Simulation summary

At the r2SCAN meta-GGA level, GaCu2LaCa2O7 [No. 1] shows a pressure derivative of the band gap of -5.4 meV/GPa, a calculated dE_g/d ln V of 0.66 eV, a calculated V(∂Eg^dir/∂V) of -0.51 eV, a volume scaling exponent of the magnetic moment of 0.36 and a bulk modulus −V(∂P/∂V) of 122 GPa.

According to r2SCAN meta-GGA, TaGa2SbO8 [No. 65] has a pressure derivative of the band gap of 19.1 meV/GPa, a calculated dE_g/d ln V of -4.00 eV, a calculated V(∂Eg^dir/∂V) of -5.40 eV and a bulk modulus −V(∂P/∂V) of 209 GPa.

According to r2SCAN meta-GGA, NbInF6 [No. 166] has a pressure derivative of the band gap of -366 meV/GPa, a calculated dE_g/d ln V of 6.94 eV, a calculated V(∂Eg^dir/∂V) of 6.94 eV and a bulk modulus −V(∂P/∂V) of 19.0 GPa.

According to r2SCAN+rVV10, C8H9NS [No. 14] has a pressure derivative of the band gap of -7.5 meV/GPa, a calculated dE_g/d ln V of 0.09 eV, a calculated V(∂Eg^dir/∂V) of 0.04 eV and a bulk modulus −V(∂P/∂V) of 11.8 GPa.

According to r2SCAN meta-GGA, AlAg2BaF8 [No. 2] has a pressure derivative of the band gap of 18.8 meV/GPa, a calculated dE_g/d ln V of -0.77 eV, a calculated V(∂Eg^dir/∂V) of -0.84 eV, a volume scaling exponent of the magnetic moment of 0.00 and a bulk modulus −V(∂P/∂V) of 40.9 GPa.

At the r2SCAN+U level, Mn3MgY4O12 [No. 2] shows a pressure derivative of the band gap of -19.4 meV/GPa, a calculated dE_g/d ln V of 3.46 eV, a calculated V(∂Eg^dir/∂V) of 2.74 eV, a volume scaling exponent of the magnetic moment of 0.23 and a bulk modulus −V(∂P/∂V) of 178 GPa.

According to r2SCAN+rVV10, InYSe2 [No. 160] has a pressure derivative of the band gap of -134 meV/GPa, a calculated dE_g/d ln V of 5.52 eV, a calculated V(∂Eg^dir/∂V) of 4.68 eV and a bulk modulus −V(∂P/∂V) of 41.2 GPa.

At the r2SCAN+rVV10 level, C7H8Br2 [No. 2] shows a pressure derivative of the band gap of -82.3 meV/GPa, a calculated dE_g/d ln V of 0.80 eV, a calculated V(∂Eg^dir/∂V) of 0.20 eV and a bulk modulus −V(∂P/∂V) of 9.8 GPa.

At the r2SCAN meta-GGA level, Mg6Sn2Ge [Immm] shows a pressure derivative of the band gap of -10.8 meV/GPa, a calculated dE_g/d ln V of 0.53 eV, a calculated V(∂Eg^dir/∂V) of -0.06 eV and a bulk modulus −V(∂P/∂V) of 48.9 GPa.

According to r2SCAN+rVV10, AuLaBaSe3 [No. 63] has a pressure derivative of the band gap of -16.1 meV/GPa, a calculated dE_g/d ln V of 0.78 eV, a calculated V(∂Eg^dir/∂V) of -1.20 eV and a bulk modulus −V(∂P/∂V) of 48.1 GPa.

At the r2SCAN+rVV10 level, In2BaTe4 [No. 97] shows a pressure derivative of the band gap of -70.0 meV/GPa, a calculated dE_g/d ln V of 1.72 eV, a calculated V(∂Eg^dir/∂V) of 0.26 eV and a bulk modulus −V(∂P/∂V) of 24.6 GPa.

At the r2SCAN meta-GGA level, PdP2 [Pa-3] shows a pressure derivative of the band gap of 27.8 meV/GPa, a calculated dE_g/d ln V of -4.23 eV, a calculated V(∂Eg^dir/∂V) of -2.99 eV and a bulk modulus −V(∂P/∂V) of 152 GPa.

At the r2SCAN+rVV10 level, C8H5FO4 [No. 11] shows a pressure derivative of the band gap of -177 meV/GPa, a calculated dE_g/d ln V of 2.11 eV, a calculated V(∂Eg^dir/∂V) of 2.16 eV and a bulk modulus −V(∂P/∂V) of 11.9 GPa.